- La₂NSnSr in #123: r2SCAN+rVV10 volume 26.8 Å³/atom
- amorphous 39HfO₂–38SiO₂–23ZrO₂ (mol%): r2SCAN with HSE06's shift (remark: a learned potential made the glass) computed Tauc gap 5.689 eV, refractive index at 633 nm 1.864
- CdMgP₄Sn₂ in #82: r2SCAN+rVV10 nearest neighbours (Sn–P) 2.51 Å, nearest neighbours (Mg–P) 2.53 Å, nearest neighbours (Cd–P) 2.57 Å
- Sc2O2Te in I4/mmm, electrons: HSE06 + SOC Seebeck coefficient at 900 K (doping 1e+18 per cm³) 220 μV/K, Seebeck coefficient at 900 K (doping 1e+19 per cm³) 85 μV/K, Seebeck coefficient at 900 K (doping 1e+20 per cm³) -258 μV/K, Seebeck coefficient at 900 K (doping 1e+21 per cm³) -98 μV/K
- AmBr₆Cu in #12: r2SCAN+rVV10 site moments (Cu) -0.53 μB, site moments (Am) 5.48 μB
- Ca₃GeO in #62, temperature: 300 K: r²SCAN median free path (heat carriers) 3.4 nm, median speed (heat carriers) 2.2 km/s, median lifetime (heat carriers) 1.7 ps
- L12 LaSn₃ in #221: HISS (remark: doubtful) density of states within about 0.2 eV of the Fermi level 0.467 states/eV per atom
- ordered SrBr₀.₂₅Cl₁.₇₅ in #215: PET-OMAD-S (machine-learned potential) shear modulus (Hill average) 13.60 GPa, Young's modulus (Hill average) 36.34 GPa, highest zone-centre vibration of the computed cell 195.2 cm⁻¹, energy of mixing from SrCl2 and SrBr2 in the Fm-3m structure 6.392 meV/atom, Poisson's ratio (Hill average) 0.336, longitudinal speed of sound in a polycrystal 4.059 km/s
- BaMg2AuIn in I4mm: r²SCAN computed band gap with spin-orbit coupling 0.00 eV
- AsCLa₃ in #221: LDA lowest optical phonon at the zone centre (negative if imaginary) 61.34 cm⁻¹
- ordered Mg₀.₂₅Zn₀.₇₅O (0 1 0) in #31, Zn₂O₂ termination above MgZnO₂: r²SCAN outer atoms move out from slab middle (O) -0.05 Å, outer atoms move out from slab middle (Zn) -0.31 Å
- AlBaLaO₄ in #19, electrons: r2SCAN + SOC Seebeck coefficient at 300 K (doping 1e+18 per cm³) -634 μV/K, Seebeck coefficient at 300 K (doping 1e+19 per cm³) -436 μV/K, Seebeck coefficient at 300 K (doping 1e+20 per cm³) -242 μV/K, Seebeck coefficient at 300 K (doping 1e+21 per cm³) -87 μV/K
- La₄O₁₂Ti₃ (10-17) in #148: r²SCAN surface energy 1.10 J/m2
- La₂Pt₆Zn in #164: PET-MAD-S 1.6 (machine-learned potential) lowest optical phonon at the zone centre (negative if imaginary) 59.57 cm⁻¹
- B₃In₂P₅ in #44, lattice fixed to that of Ga₂B₃P₅: r²SCAN density of states within about 0.2 eV of the Fermi level 0.051 states/eV per atom
- amorphous Sb₂₁Se₇₉: r2SCAN+rVV10 density 4.80 g/cm³